Computed values

ScOF (scandium oxyfluoride) [Pnma, orthorhombic]; r²SCAN; average atomic basin volume of scandium from Bader analysis 8.3 Å³; average atomic basin volume of oxygen from Bader analysis 12.9 Å³; average atomic basin volume of fluorine from Bader analysis 12.1 Å³
CsCeTeSe [P-3m1, trigonal]; r2SCAN+rVV10; average atomic basin volume of cesium from Bader analysis 39.7 Å³; average atomic basin volume of cerium from Bader analysis 22.6 Å³; average atomic basin volume of tellurium from Bader analysis 49.2 Å³; average atomic basin volume of selenium from Bader analysis 41.0 Å³
La3Ru2Ge7 [Cmmm, orthorhombic]; r²SCAN; average atomic basin volume of lanthanum from Bader analysis 21.7 Å³; average atomic basin volume of ruthenium from Bader analysis 20.1 Å³; average atomic basin volume of germanium from Bader analysis 21.4 Å³
Ba2ScGeO6 [Fm-3m, cubic]; r²SCAN; average atomic basin volume of barium from Bader analysis 20.8 Å³; average atomic basin volume of scandium from Bader analysis 8.3 Å³; average atomic basin volume of germanium from Bader analysis 6.2 Å³; average atomic basin volume of oxygen from Bader analysis 12.6 Å³
Ca4Mg2Zn3 [C2/m, monoclinic]; r²SCAN; average atomic basin volume of calcium from Bader analysis 18.7 Å³; average atomic basin volume of magnesium from Bader analysis 24.5 Å³; average atomic basin volume of zinc from Bader analysis 40.0 Å³
HgMn3O7 [R-3, rhombohedral]; r2SCAN+U; average atomic basin volume of mercury from Bader analysis 21.3 Å³; average atomic basin volume of manganese from Bader analysis 6.8 Å³; average atomic basin volume of oxygen from Bader analysis 13.1 Å³
Ca2Au3Al5 [Cmc2_1, orthorhombic]; r²SCAN; average atomic basin volume of calcium from Bader analysis 13.1 Å³; average atomic basin volume of gold from Bader analysis 35.4 Å³; average atomic basin volume of aluminum from Bader analysis 12.0 Å³
ScZnGa [P-6m2, hexagonal]; r²SCAN; average atomic basin volume of scandium from Bader analysis 11.9 Å³; average atomic basin volume of zinc from Bader analysis 18.7 Å³; average atomic basin volume of gallium from Bader analysis 21.1 Å³
MnNi6Al [P4/mmm, tetragonal]; r²SCAN; average atomic basin volume of manganese from Bader analysis 10.0 Å³; average atomic basin volume of nickel from Bader analysis 12.3 Å³; average atomic basin volume of aluminum from Bader analysis 5.0 Å³
Fr2CuCrS4 [Fddd, orthorhombic]; r2SCAN+rVV10; average atomic basin volume of francium from Bader analysis 41.5 Å³; average atomic basin volume of copper from Bader analysis 13.1 Å³; average atomic basin volume of chromium from Bader analysis 10.0 Å³; average atomic basin volume of sulfur from Bader analysis 31.8 Å³
Ti5Ta2Co2Zn [P4/mbm, tetragonal]; r²SCAN; average atomic basin volume of titanium from Bader analysis 11.0 Å³; average atomic basin volume of tantalum from Bader analysis 22.6 Å³; average atomic basin volume of cobalt from Bader analysis 17.9 Å³; average atomic basin volume of zinc from Bader analysis 20.0 Å³
In3S4 [Fd-3m, cubic]; r²SCAN; average atomic basin volume of indium from Bader analysis 18.2 Å³; average atomic basin volume of sulfur from Bader analysis 28.5 Å³
PbSb2O6-type strontium metaantimonate; r²SCAN; average atomic basin volume of strontium from Bader analysis 17.9 Å³; average atomic basin volume of antimony from Bader analysis 9.1 Å³; average atomic basin volume of oxygen from Bader analysis 15.8 Å³
NaTlIBr [R3m, rhombohedral]; r2SCAN+rVV10; average atomic basin volume of sodium from Bader analysis 9.9 Å³; average atomic basin volume of thallium from Bader analysis 33.5 Å³; average atomic basin volume of iodine from Bader analysis 49.2 Å³; average atomic basin volume of bromine from Bader analysis 42.0 Å³
Y3TiGa12 [P4/mmm, tetragonal]; r²SCAN; average atomic basin volume of yttrium from Bader analysis 15.0 Å³; average atomic basin volume of titanium from Bader analysis 11.8 Å³; average atomic basin volume of gallium from Bader analysis 19.5 Å³
Ag6BrF7 [R3, rhombohedral]; r²SCAN; average atomic basin volume of silver from Bader analysis 17.8 Å³; average atomic basin volume of bromine from Bader analysis 22.0 Å³; average atomic basin volume of fluorine from Bader analysis 13.4 Å³